Al₆Fe₅(114) surface (space group Immm) / r2SCAN+rVV10 / surface energy: 2.1 J/m2